{"formula": "Rb4PdO2", "sg": "R-3m", "xc": "r²SCAN+rVV10", "electron effective mass m_n* (density of states) [m_e]": 1.0, "effective density of states in the conduction band at 300 K [cm⁻³]": 2.6e+19, "ΔE to next CB [eV]": 2.17, "m_h* [m_e]": 16, "valence-band density-of-states effective mass [m_e]": 21, "effective density of states in the valence band at 300 K [cm⁻³]": 2.4e+21}
{"formula": "strontium chromium americium oxide Sr2CrAmO6", "sg": "P2_1/c", "xc": "r²SCAN+U", "electron effective mass m_n* (density of states) [m_e]": 6.2, "effective density of states in the conduction band at 300 K [cm⁻³]": 3.9e+20, "energy separation to the next conduction band of the same spin [eV]": 0.00, "ΔE from CBM to opposite-spin CBM [eV]": 1.78, "m_h* [m_e]": 6.8, "valence-band density-of-states effective mass [m_e]": 4.4}
{"formula": "C16H20CuMo6N6O22", "sg": "P-1", "xc": "r²SCAN+rVV10", "electron effective mass m_n* (density of states) [m_e]": 12, "effective density of states in the conduction band at 300 K [cm⁻³]": 1.1e+21, "energy separation to the next conduction band of the same spin [eV]": 0.79, "ΔE from CBM to opposite-spin CBM [eV]": 0.80, "valence-band density-of-states effective mass [m_e]": 11, "effective density of states in the valence band at 300 K [cm⁻³]": 9.5e+20}
{"formula": "NbOBr3", "sg": "P-421m", "xc": "r²SCAN+rVV10", "electron effective mass m_n* (density of states) [m_e]": 5.8, "effective density of states in the conduction band at 300 K [cm⁻³]": 3.5e+20, "ΔE to next CB [eV]": 0.00, "m_h* [m_e]": 2.4, "valence-band density-of-states effective mass [m_e]": 6.1, "effective density of states in the valence band at 300 K [cm⁻³]": 3.7e+20}
{"formula": "francium ruthenium chloride Fr2RuCl6", "sg": "Fm-3m", "xc": "r²SCAN+rVV10", "electron effective mass m_n* (density of states) [m_e]": 12, "effective density of states in the conduction band at 300 K [cm⁻³]": 9.9e+20, "energy separation to the next conduction band of the same spin [eV]": 0.00, "ΔE from CBM to opposite-spin CBM [eV]": 1.18, "m_h* [m_e]": 16, "valence-band density-of-states effective mass [m_e]": 13}
{"formula": "MnFe3Cr2(PO4)6", "sg": "P1", "xc": "r²SCAN+U", "electron effective mass m_n* (density of states) [m_e]": 6.7, "effective density of states in the conduction band at 300 K [cm⁻³]": 4.3e+20, "energy separation to the next conduction band of the same spin [eV]": 0.52, "ΔE from CBM to opposite-spin CBM [eV]": 0.55, "m_h* [m_e]": 16, "valence-band density-of-states effective mass [m_e]": 6.5}
{"formula": "actinium silver oxide AcAgO2", "sg": "P6_3/mmc", "xc": "DFT-r2SCAN", "electron effective mass m_n* (density of states) [m_e]": 0.64, "effective density of states in the conduction band at 300 K [cm⁻³]": 1.3e+19, "ΔE to next CB [eV]": 0.76, "m_h* [m_e]": 1.9, "valence-band density-of-states effective mass [m_e]": 4.2, "effective density of states in the valence band at 300 K [cm⁻³]": 2.2e+20}
{"formula": "SrAu2F12 (strontium hexafluoroaurate)", "sg": "P-4m2", "xc": "r²SCAN+rVV10", "electron effective mass m_n* (density of states) [m_e]": 2.8, "effective density of states in the conduction band at 300 K [cm⁻³]": 1.2e+20, "ΔE to next CB [eV]": 0.00, "m_h* [m_e]": 4.2, "valence-band density-of-states effective mass [m_e]": 11, "effective density of states in the valence band at 300 K [cm⁻³]": 9.3e+20}
{"formula": "CaGd2B10O19", "sg": "C2", "xc": "DFT-r2SCAN", "electron effective mass m_n* (density of states) [m_e]": 48, "effective density of states in the conduction band at 300 K [cm⁻³]": 8.3e+21, "energy separation to the next conduction band of the same spin [eV]": 0.00, "ΔE from CBM to opposite-spin CBM [eV]": 2.10, "m_h* [m_e]": 26, "valence-band density-of-states effective mass [m_e]": 11}
{"formula": "ilmenite-type sodium niobate", "sg": "R-3", "xc": "DFT-r2SCAN", "electron effective mass m_n* (density of states) [m_e]": 7.4, "effective density of states in the conduction band at 300 K [cm⁻³]": 5.1e+20, "ΔE to next CB [eV]": 0.20, "m_h* [m_e]": 4.6, "valence-band density-of-states effective mass [m_e]": 17, "effective density of states in the valence band at 300 K [cm⁻³]": 1.7e+21}
{"formula": "magnesium mercury selenide Mg2HgSe3", "sg": "Cc", "xc": "r²SCAN+rVV10", "electron effective mass m_n* (density of states) [m_e]": 0.18, "effective density of states in the conduction band at 300 K [cm⁻³]": 2e+18, "ΔE to next CB [eV]": 1.15, "m_h* [m_e]": 1.1, "valence-band density-of-states effective mass [m_e]": 2.6, "effective density of states in the valence band at 300 K [cm⁻³]": 1.1e+20}
{"formula": "bismuth indium sulfide BiInS3", "sg": "Pnma", "xc": "r²SCAN+rVV10", "electron effective mass m_n* (density of states) [m_e]": 0.47, "effective density of states in the conduction band at 300 K [cm⁻³]": 8.2e+18, "ΔE to next CB [eV]": 0.52, "m_h* [m_e]": 1.4, "valence-band density-of-states effective mass [m_e]": 3.7, "effective density of states in the valence band at 300 K [cm⁻³]": 1.8e+20}
{"formula": "potassium cadmium oxide K2CdO2", "sg": "Pbcn", "xc": "DFT-r2SCAN", "electron effective mass m_n* (density of states) [m_e]": 0.42, "effective density of states in the conduction band at 300 K [cm⁻³]": 6.8e+18, "ΔE to next CB [eV]": 1.34, "m_h* [m_e]": 7.3, "valence-band density-of-states effective mass [m_e]": 12, "effective density of states in the valence band at 300 K [cm⁻³]": 1e+21}
{"formula": "Cs2Sb3O(PO4)3", "sg": "P-1", "xc": "DFT-r2SCAN", "electron effective mass m_n* (density of states) [m_e]": 5.1, "effective density of states in the conduction band at 300 K [cm⁻³]": 2.9e+20, "ΔE to next CB [eV]": 0.01, "m_h* [m_e]": 7.7, "valence-band density-of-states effective mass [m_e]": 6.2, "effective density of states in the valence band at 300 K [cm⁻³]": 3.9e+20}
{"formula": "NpHCl6", "sg": "P-1", "xc": "r²SCAN+rVV10", "electron effective mass m_n* (density of states) [m_e]": 12, "effective density of states in the conduction band at 300 K [cm⁻³]": 9.8e+20, "energy separation to the next conduction band of the same spin [eV]": 0.08, "valence-band density-of-states effective mass [m_e]": 18, "effective density of states in the valence band at 300 K [cm⁻³]": 2e+21, "E(VB) − E(VB−1) in the spin channel of the valence-band maximum [eV]": 0.19}
{"formula": "Mg30AlVO32", "sg": "P4/mmm", "xc": "r²SCAN+U", "electron effective mass m_n* (density of states) [m_e]": 0.96, "effective density of states in the conduction band at 300 K [cm⁻³]": 2.4e+19, "energy separation to the next conduction band of the same spin [eV]": 1.31, "m_h* [m_e]": 6.4, "valence-band density-of-states effective mass [m_e]": 7.0, "effective density of states in the valence band at 300 K [cm⁻³]": 4.7e+20}